* tetradymite-type Hf$_2$PTe$_2$ (space group R$\bar{3}$m, no. 166): r²SCAN+D3(BJ)-ATM unit cell volume (hexagonal axes) 373.6 Å³, number of atoms in the cell 15
* K$_6$Au$_2$Se$_3$S (space group R3, no. 146): PET-OMAD-S (machine-learned potential) unit cell volume (hexagonal axes, 36 atoms) 1196 Å³